Calculated properties

When AlCoAg₁₄ [Cmmm] is calculated with DFT-PBEsol, the density is 10.23 g/cm³, the mean distance to the nearest neighbour is 2.808 Å, the lattice constant a is 5.682 Å, the lattice constant b is 16.03 Å, the lattice constant c is 5.688 Å and the mean distance from the Al site to its 12 nearest neighbours is 2.819 Å.
When Pd₃InSn [Cmcm] is calculated with DFT-r2SCAN, the density is 10.70 g/cm³, the energy above competing phases is 62 meV/atom, the cohesive energy is 4.08 eV/atom and the states at Fermi level is 0.36 per eV per atom.